First-principles data

## YScNi in P-62m
GGA-PBE results
total magnetic moment per formula unit: 0.00 μ_B